Calculated properties

## Cs3NaIrO6 (space group R-3c)
r²SCAN results
energy above the hull (EAH): 33 meV atom⁻¹
energy of cohesion: 3.76 eV atom⁻¹
D_calc: 5.47 g/cm3
formation energy per atom including spin-orbit coupling: -1.289 eV atom⁻¹

## thallous selenide (0001) surface (space group P-3m1)
r²SCAN results
surface ionisation energy: 3.48 eV